Calculations on Fe₇Co₄Ga (space group P-1, no. 2) with r2SCAN yield a net moment per formula unit of 26.35 μB.

With r2SCAN, we obtain for CrVON (space group Pmm2, no. 25) a net moment per formula unit of 0.00 μB.

With PBEsol, we obtain for URuGa₅ (space group P4/mmm, no. 123) (remark: not the ground state) a net moment per formula unit of 1.49 μB.

Calculations on Cu2FeAl (space group Fm-3m) with WC (remark: not the ground state) yield a net moment per formula unit of 2.62 μB.